First-principles data

crystal  symmetry  theory  valence band effective density of states Nv at 300 K [cm^-3]  spacing between the uppermost valence band and the next one of like spin [eV]  energy offset to the valence-band maximum of the other spin channel [eV]
Y3WO7  C2221  r2SCAN+U  1.6e+20  0.19  1.59
CeKTe₄  P4/nbm, No. 125  r2SCAN+rVV10  8.2e+19  0.01  0.01
NaLiUBr6  P-31c  r2SCAN+U  9.4e+20  0.00  0.75
PuRb₂Br₆  P4/mnc, No. 128  r2SCAN+rVV10  2.7e+20  0.00  0.47
RhCoKF₆  P312, No. 149  r2SCAN+U  3.7e+21  0.00  0.03
UCs₂Cl₆  P3̄m1, No. 164  r2SCAN+U  3e+20  0.07  1.56
Na3Th(CO3)4  R32  r2SCAN meta-GGA  1.7e+21  0.00  0.02
Zn₂AgSrF₈  I4̄, No. 82  r2SCAN meta-GGA  7.8e+20  0.07  0.22